Simulation summary

r²SCAN run on Nb2Rh3Ir3 (Pmmm) finished: interband contribution to ε2 at 3 eV = 38, interband contribution to ε2 at 5 eV = 10
r²SCAN run on Y3Cu4P4O2 (I4/mmm) finished: interband contribution to ε2 at 0.5 eV = 9.8, interband contribution to ε2 at 0.75 eV = 20, interband contribution to ε2 at 1 eV = 9.7, interband contribution to ε2 at 1.25 eV = 6.1, interband contribution to ε2 at 1.5 eV = 4.7, interband contribution to ε2 at 2 eV = 7.9
r²SCAN run on NaAg2BiO4 (P4/nmm) finished: interband contribution to ε2 at 0.5 eV = 18, interband contribution to ε2 at 0.75 eV = 14, interband contribution to ε2 at 1 eV = 9.5, interband contribution to ε2 at 1.25 eV = 5.1, interband contribution to ε2 at 1.5 eV = 3.8, interband contribution to ε2 at 2 eV = 2.9
r²SCAN+rVV10 run on Y2SnTe (I41/amd) finished: interband contribution to ε2 at 3 eV = 9.9, interband contribution to ε2 at 5 eV = 7.7
r²SCAN run on Mg2Zr2C (R-3m) finished: interband contribution to ε2 at 3 eV = 7.7, interband contribution to ε2 at 5 eV = 6.3
r²SCAN run on Ho5Rh3 (P63/mcm) finished: interband contribution to ε2 at 3 eV = 16, interband contribution to ε2 at 5 eV = 6.1
r²SCAN run on V2CrPd (P4/mmm) finished: interband contribution to ε2 at 0.5 eV = 85, interband contribution to ε2 at 0.75 eV = 50, interband contribution to ε2 at 1 eV = 41, interband contribution to ε2 at 1.25 eV = 34, interband contribution to ε2 at 1.5 eV = 27, interband contribution to ε2 at 2 eV = 23
r²SCAN run on Hf2MnGa (P4/mmm) finished: interband contribution to ε2 at 0.5 eV = 24, interband contribution to ε2 at 0.75 eV = 17, interband contribution to ε2 at 1 eV = 15, interband contribution to ε2 at 1.25 eV = 17, interband contribution to ε2 at 1.5 eV = 23, interband contribution to ε2 at 2 eV = 30